Computed values

crystal & symmetry & functional & remark & result \\
\hline
colquiriite LiCaAlF₆ & - & DFT (r2SCAN) & - & cell volume 207.9 Å³; number of formula units Z 2; volume per atom 11.55 Å³ \\
In₃B₅C & Amm2, no. 38 & SevenNet-0 (machine-learned potential) & doubtful: it relaxed to a cell whose proportions differ from the given one's by over 8% & unit-cell volume 222.5 Å³; number of formula units Z 2 \\
Sn₃Hg₂PbS₆ & P3̄1m, no. 162 & DFT (r2SCAN) & - & unit cell volume 292.6 Å³; number of formula units Z 1 \\
Y6Au4AlGa & I4/mmm & HSE12+SOC & - & unit cell volume 555.2 Å³; number of formula units Z 2; volume per atom 23.13 Å³ \\
SnS₂ & Fd3̄m, no. 227 & mBEEF & - & unit cell volume 1157 Å³; number of atoms in the cell 48 \\
PuOs2 & Fd-3m & DFT (r2SCAN) & - & unit cell volume (Z = 8) 432.7 Å³; volume per atom 18.03 Å³ \\
FePt₅Ga₂ & Cmmm, no. 65 & DFT (r2SCAN) & - & unit cell volume (16 atoms) 235.0 Å³; volume per atom 14.69 Å³ \\
Gd₆ZnAl & P4/mmm, no. 123 & DFT-PBE & - & cell volume V 228.1 Å³; number of formula units Z 1 \\